Computed values

CaAgAs (P-62m, no. 189); r2SCAN meta-GGA; bulk modulus 67 GPa